{"formula": "Rb2Sc2Bi2S", "sg": "I4/mmm, no. 139", "xc": "DFT (PBEsol)", "cell volume [Å³]": 449.8, "number of formula units Z": 2}